According to MS-PBEl, La$_{4}$Bi$_{3}$Te [P2/c] (remark: doubtful: it includes the strain energy of another functional's geometry) has an energy difference ΔE with respect to the I4/mmm ordered configuration of 1.557 meV per atom.